Simulation summary

Q: What does Boltzmann equation in the hybrid HSE06+D3 give for ScSbTe$_3$ in R3m (temperature: 300) (remark: k-mesh untested)?
A: The mean phonon thermal conductivity at 300 K from Boltzmann transport with the HSE06 hybrid functional is 3.58 W/mK, the κ$_L$ along the lowest-κ direction at 300 K (HSE06, BTE) is 2.18 W/mK and the ratio of maximum to minimum directional lattice thermal conductivity at 300 K from the Boltzmann transport equation with HSE06 is 1.96.

Q: What does Boltzmann equation in the hybrid HSE06 give for 2H-LiTaSe$_2$ (temperature: 300)?
A: The mean phonon thermal conductivity at 300 K from Boltzmann transport with the HSE06 hybrid functional is 8.53 W/mK, the κ$_L$ along the lowest-κ direction at 300 K (HSE06, BTE) is 2.44 W/mK, the ratio of maximum to minimum directional lattice thermal conductivity at 300 K from the Boltzmann transport equation with HSE06 is 4.74, the mean frequency-normalised phonon linewidth at 300 K from HSE06 Boltzmann transport is 2.34 % and the fractional contribution of the wave-like channel to κ$_{ph}$ at T = 300 K (BTE, HSE06 force constants) is 1.10 %.